First-principles data

Q: What does HSE06 give for trigonal As1 Cr1 O6 Ti1 (space group #163)?
A: The theoretical direct band gap is 3.84 eV.

Task: estimate the HSE06 result for Si substituting for O (Si_{O}) in non-crystalline yttrium-oxygen (40 at.% Y and 60 at.% O) (remark: this method missed its lab check; a learned potential made the glass; only 2 of 6 sites gave a value).
Answer: site-to-site standard deviation of the vertical transition level (+2 → +1) relative to the valence band maximum 0.54 eV

Q: What does LDA give for a sheet of Ga4Se3S (space group C2/m) (2 layers)?
A: The surface electron affinity is 4.22 eV.

Task: estimate the HSE06 result for SrPdPt2O6 (space group Cmmm) (+4.5% biaxial strain in the (100) plane, other dimensions held).
Answer: frequency of the lowest Γ-point optical mode (negative values denote imaginary frequencies) 105.8 cm⁻¹

Task: estimate the HSE06 result for interstitial C in amorphous HfAl2O5 (remark: this method failed its lab check; a learned potential made the glass; often metastable).
Answer: site-to-site spread (1σ) of the (+1/0) transition level above the valence band maximum 0.49 eV and site-to-site spread (1σ) of the (+1/-1) transition level above the valence band maximum 0.26 eV

Task: estimate the r2SCAN result for the (01-12) face of rhombohedral O6 Sb1 Sr2 Y1 (space group #148) (terminated by 2 O, with YSb beneath, from the bulk band edges).
Answer: surface IP 5.68 eV

Task: estimate the r2SCAN with spin–orbit coupling result for Cs3VO2(SO4)2 (space group P2/c).
Answer: valence-band spin splitting 0.00 meV, valence-band spin-splitting constant 0.00 eV Å, conduction band spin-splitting energy 0.00 meV and spin-splitting parameter α of the conduction band 0.00 eV Å

Q: What does r2SCAN+U+rVV10 give for TiBr2 (space group P-3m1)?
A: The per-atom electron population of the occupied Ti(3d) states is 2.7, the band center ε_3d − E_VBM of occupied Ti states is -1.19 eV, the per-atom electron population of the occupied Br(4p) states is 5.5 and the band center ε_4p − E_VBM of occupied Br states is -3.81 eV.

Task: estimate the r2SCAN result for Rh2AuAl8 (space group C2/m).
Answer: per-atom electron population of the occupied Rh(4d) states 8.5, Rh 4d-band center vs. EF (occupied states) -3.26 eV, per-atom electron population of the occupied Au(5d) states 9.5, Au 5d-band center vs. EF (occupied states) -6.04 eV, per-atom electron population of the occupied Al(3p) states 2.1 and Al 3p-band center vs. EF (occupied states) -4.16 eV

Q: What does r2SCAN give for DyCuGe (space group P63mc)?
A: The electron-phonon resistivity at 300 K is 36.0 μΩ cm.

Q: What does PBE0 give for trigonal Cs1 Ge1 I6 Sb1 (space group #149)?
A: The frequency of the lowest Γ-point optical mode (negative values denote imaginary frequencies) is -36.25 cm⁻¹.

Q: What does r2SCAN give for hexagonal intermetallic Y2ZnIn3 (space group #194)?
A: The per-atom electron population of the occupied Y(4d) states is 2.2, the Y 4d-band center vs. EF (occupied states) is -1.96 eV, the per-atom electron population of the occupied Zn(3d) states is 10, the Zn 3d-band center vs. EF (occupied states) is -7.46 eV, the per-atom electron population of the occupied In(5s) states is 1.1 and the In 5s-band center vs. EF (occupied states) is -6.18 eV.